| formula | space group | system | method | remark | result |
|---|---|---|---|---|---|
| SrP2O6 | P21/c | - | r²SCAN | - | slope of Eg versus pressure 68.7 meV/GPa; calculated band gap volume deformation potential -3.37 eV; calculated volume deformation potential of the minimum direct band gap -3.30 eV; modulus of hydrostatic compression 49.0 GPa |
| Mo₃Po₂S₄ | Cmcm | - | HSE06+D3 | - | E_f -0.66 eV per atom |
| Mn₂Ir₂Al | I4/mmm | - | r²SCAN | - | net magnetization after relaxing the spin orientations 0.00 T; stabilization energy of the lowest collinear or noncollinear state relative to the ferromagnet 352 meV per magnetic atom |
| YAuSi | P-62m | (10-10)-oriented surface, 12.0 Å thin film | HSE06 | doubtful: it includes the strain energy of another functional's geometry | surface formation energy 1.60 J/m^2 |
| TlCoScCl₆ | C2 | - | r2SCAN+U+rVV10 | - | mean net atomic charge of Tl from Bader analysis 0.80 e; mean net atomic charge of Co from Bader analysis 1.28 e; mean net atomic charge of Sc from Bader analysis 2.02 e; mean net atomic charge of Cl from Bader analysis -0.68 e |
| BaCu₂O₂ | I4₁/amd | negative charge carriers (e⁻) | r2SCAN + spin-orbit coupling | - | highest power factor normalised by the relaxation time at 300 K 2.9 ×10¹⁰ W/(m K² s); highest power factor normalised by the relaxation time at 600 K 8.0 ×10¹⁰ W/(m K² s); highest power factor normalised by the relaxation time at 900 K 14 ×10¹⁰ W/(m K² s) |
| MgAl₂Se₄(0001) [R-3m]/Y₂Si₂O₇(110) [C2/m] stack | - | - | r2SCAN+rVV10 | - | work of interfacial separation 0.352 J/m^2; shortest nearest-neighbor distance across the interface 3.00 Å; interface dipole barrier -0.215 eV |
| Mo₂AlGe₂ | P4/mbm | - | r²SCAN | - | E_f 0.08 eV per atom |
| NiCoTe₂ | Ibam | - | r2SCAN+rVV10 | - | size of the spin moment per nickel atom with spin-orbit interaction included 0.42 μB; size of the spin moment per cobalt atom with spin-orbit interaction included 1.82 μB |
| Ta4Mo3 | I4/mmm | - | GAM | - | electronic density of states near the Fermi level (within about 0.4 eV) 0.951 states/eV per atom |
| La₄Ir₂Ge | I-42d | - | r²SCAN | - | lightness in the CIE L*a*b* color space 79; a* -3; b* value 2; chroma C* 4 |
| SrScSi₄ | Pbam | - | r²SCAN | - | Im ε_inter at ħω = 0.5 eV 113; Im ε_inter at ħω = 0.75 eV 63; Im ε_inter at ħω = 1 eV 43; Im ε_inter at ħω = 1.25 eV 27; Im ε_inter at ħω = 1.5 eV 21; Im ε_inter at ħω = 2 eV 14 |